Calculated properties

DFT-r2SCAN predicts that Cs₂TeS₂ (space group Cmc2₁, #36) has a cell volume V (20 atoms) of 746.2 Å³ and a volume per atom of 37.31 Å³.

r2SCAN+U+rVV10 predicts that MnNbCl₆ (space group C2/c, #15) has a cell volume (Z = 4) of 793.9 Å³ and a volume per atom of 24.81 Å³.

DFT-r2SCAN predicts that AgVP₂S₆ (space group P2/c, #13) has a unit cell volume of 432.4 Å³ and a number of formula units Z of 2.

DFT-HSE06 predicts that V₃AlC₂ (space group P6₃/mmc, #194) has a cell volume (12 atoms) of 127.6 Å³ and a volume per atom of 10.63 Å³.